DFT results

[DFT-PBE] Be2(SO4)F2 (I-42d): mass density = 2.21 g/cm3, ΔE vs. competing phases = 0 meV per atom, cohesive energy Ec = 5.11 eV per atom
[DFT-r2SCAN] SrCuN (Pmmm): ΔHf = -0.51 eV per atom
[DFT-HSE06] Li2AgO2 (C2/m): volume per atom = 10.4 Å³/atom
[DFT-r2SCAN] LiAlBr4 (I-4): volume per atom = 32.1 Å³/atom
[r²SCAN+U] Ba2NiF6 (I4/mmm): ΔHf = -3.58 eV per atom
[DFT-r2SCAN] ThAl2Ge2 (P-3m1): ΔHf = -0.39 eV per atom
[r²SCAN+rVV10] Cu4NbS4Cl (Ima2): ΔHf = -0.66 eV per atom
[DFT-r2SCAN] Li12CaHg (Fm-3c): flat-surface solar absorptance = 10 %, LSPR quality factor −ε′/ε″ (λ = 555 nm) = 7.32, spectral reflectance at 555 nm = 92 %, daylight transmittance at a film thickness of 10 nm = 69 %, variation of reflectance R with polarisation at 555 nm = 0 points, second-highest principal plasma energy divided by the highest = 1